According to a relaxation time of 10 fs in r2SCAN with spin-orbit coupling, orthorhombic CsPbSb (Imm2) (temperature: 600, doping: 20) has a maximum n-type power factor at 600 K (τ = 10 fs) of 56.7 μW/(cm K²) and a p-type power factor maximised over carrier concentration at 600 K for a 10 fs scattering time of 42.1 μW/(cm K²).